Computed values

formula, space group, method, remark, result
wurtzite CdSe, P63mc, r2SCAN+D3, -, conventional cell volume (Z = 2) 113.6 Å³; volume per atom 28.40 Å³
Pb2HfNbO6, I4/mmm, DFT-PBEsol, -, cell volume (Z = 2) 271.7 Å³
stannous selenide, Cmc21, r2SCAN+rVV10, -, unit cell volume (Z = 4) 217.4 Å³; volume per atom 27.18 Å³
InAlSb2, P3m1, MS2, -, unit cell volume 126.7 Å³; number of formula units Z 1
LaRu6Ge3Si, P-6m2, DFT-r2SCAN, -, cell volume 170.9 Å³; number of atoms in the cell 11
Nb3MoC2N2, P3m1, PET-OMat-S (machine-learned potential), -, cell volume 86.98 Å³; number of atoms in the cell 8; volume per atom 10.87 Å³
ZrTi2O, Imma, DFT-PBEsol, "doubtful: the cells may differ in a second way, such as a distortion that only some of them made, so their differences needn't come from the stated change", unit-cell volume (Z = 4) 232.3 Å³; volume per atom 14.52 Å³
BeCN2, I-42d, rMS-RPBEl, -, volume of the conventional unit cell (Z = 8) 315.6 Å³; volume per atom 9.862 Å³
NbCu3, Fm-3m, DFT-PBEsol, -, unit-cell volume (Z = 4) 208.0 Å³; volume per atom 13.00 Å³
InBiS2, P-6m2, PET-MAD-S 1.6 (machine-learned potential), -, unit cell volume (Z = 1) 115.3 Å³
SrOs2O6, P-31m, DFT-PBEsol, -, unit cell volume 123.8 Å³; number of formula units Z 1; volume per atom 13.75 Å³
Al2SeSCl2, Pm, HSE06+D3, -, cell volume V (6 atoms) 152.0 Å³